DFT results

optB88-vdW gives InAgAs2 (P2/m) a unit cell volume of 96.29 Å³ and a number of atoms in the cell of 4.